Calculated properties

cubic antiperovskite Ca<sub>3</sub>PN, vacant N site (Va<sub>N</sub>) by r2SCAN with HSE06 band edges (remark: further charges may be stable; The perfect crystal gains by a distortion that a defect or a carrier set off in another calculation, so it is probably unstable at 0 K, and these numbers are for the undistorted form) -> zero-phonon line for hole capture in charge state +1 0.91 eV, reorganization energy for hole capture by the q = +1 defect 0.38 eV, ⟨ħω⟩ (h⁺ capture, initial q = +1) 44 meV, lower bound on the electron–phonon coupling strength (Huang–Rhys S) for hole capture at defect charge +1 8.7, ΔE<sub>b</sub> (classical, nonradiative hole capture, q = +1) 0.19 eV, E<sub>em</sub> (radiative h⁺ capture, initial charge +1) 0.53 eV
pyrochlore lanthanum hafnate in Fd-3m, #227, vacant La site (Va<sub>La</sub>) by r2SCAN with HSE06 band edges -> zero-phonon energy for electron capture at a centre of charge -2 4.87 eV, reorganization energy for electron capture by the q = -2 defect 1.40 eV, average vibrational quantum for electron capture by a centre of charge -2 46 meV, Huang–Rhys factor (lower bound) for electron capture in the -2 charge state 30.3, classical barrier for electron capture by multiphonon emission at a center of charge -2 2.15 eV, PL band maximum ħω_max for radiative capture of a CBM electron in charge state -2 3.47 eV